With r2SCAN with HSE06's shift, we obtain for amorphous Ga$_{2}$O$_{3}$-SnO$_{2}$-ZnO (31.1 mol% ZnO and 24.2 mol% Ga$_{2}$O$_{3}$, balance SnO$_{2}$) (remark: a learned potential made the glass) a refractive index at 633 nm of 1.998.

With r2SCAN with HSE06's shift, we obtain for amorphous Zn61Ga22In17 oxide (remark: a learned potential made the glass) a refractive index at 633 nm of 2.048.

Calculations on amorphous Si$_{0.59}$H$_{0.32}$N$_{0.09}$ (density 2.355 g/cm³) with r2SCAN with HSE06's shift (remark: a learned potential made the glass; this method failed a lab check: refractive index) yield a refractive index at 633 nm of 3.577.

Calculations on amorphous ZnO-SnO$_{2}$-Ga$_{2}$O$_{3}$-In$_{2}$O$_{3}$ (33.1 mol% SnO$_{2}$, 11.4 mol% Ga$_{2}$O$_{3}$ and 2.9 mol% In$_{2}$O$_{3}$, balance ZnO) with r2SCAN with HSE06's shift (remark: a learned potential made the glass) yield a refractive index at 633 nm of 2.041.

Calculations on amorphous C$_{9}$O$_{7}$Si$_{84}$ (density 2.411 g/cm³) with r2SCAN with HSE06's shift (remark: a learned potential made the glass; this method failed a lab check: refractive index) yield a refractive index at 633 nm of 3.992.

With r2SCAN with HSE06's shift, we obtain for amorphous Si$_{0.65}$N$_{0.35}$ (density 2.564 g/cm³) (remark: a learned potential made the glass; this method failed a lab check: refractive index) a refractive index at 633 nm of 3.178.

With r2SCAN with HSE06's shift, we obtain for amorphous SnO$_{2}$-In$_{2}$O$_{3}$-HfO$_{2}$ (36.1 mol% HfO$_{2}$ and 20.5 mol% In$_{2}$O$_{3}$, balance SnO$_{2}$) (remark: a learned potential made the glass) a refractive index at 633 nm of 2.058.

Calculations on amorphous In$_{2}$O$_{3}$-ZnO-SnO$_{2}$-HfO$_{2}$ (29.5 mol% ZnO, 24.2 mol% SnO$_{2}$ and 12.1 mol% HfO$_{2}$, balance In$_{2}$O$_{3}$) with r2SCAN with HSE06's shift (remark: a learned potential made the glass) yield a refractive index at 633 nm of 2.085.

Calculations on amorphous SnO$_{2}$-MgO-Ga$_{2}$O$_{3}$ (22.8 mol% MgO and 3.6 mol% Ga$_{2}$O$_{3}$, balance SnO$_{2}$) with r2SCAN with HSE06's shift (remark: a learned potential made the glass) yield a refractive index at 633 nm of 2.004.

With r2SCAN with HSE06's shift, we obtain for amorphous ZnO-In$_{2}$O$_{3}$-SiO$_{2}$-SnO$_{2}$ (24.7 mol% SiO$_{2}$, 23.6 mol% SnO$_{2}$ and 12.4 mol% In$_{2}$O$_{3}$, balance ZnO) (remark: a learned potential made the glass) a refractive index at 633 nm of 1.924.